First-principles data

formula	space group	case	theory	50% quantile of the κ$_{L}$-weighted phonon frequency distribution [cm-1]	90% quantile of the κ$_{L}$-weighted phonon frequency distribution [cm-1]
orthorhombic YAgHfS$_{4}$	Imma, #74	at 300 K	r2SCAN	32	111
GaTeS3	P21/c	at 300 K	r2SCAN+rVV10	33	152
monoclinic Ti$_{3}$V$_{2}$O$_{9}$	C2/c, #15	at 600 K	r2SCAN+U	86	260
ZrAl3-type Pd$_{3}$In	-	at 300 K	r2SCAN	82	148